Computed values

a-SiO2/a-HfO2 (oxide layer: 75% Mo + 25% Ge) | r²SCAN (remark: a learned potential made the glass) | ΔVT: -0.179 V | added thickness: 4.10 Å | energy per cation relative to the crystalline oxide: -0.004 eV